First-principles data

Sn2Ge3S2Te3 (Cm), -0.5% uniaxial strain along [100] by HSE (remark: doubtful: two programs disagree under PBEsol) → maximum distance from Ge to its first-shell neighbors 3.300 Å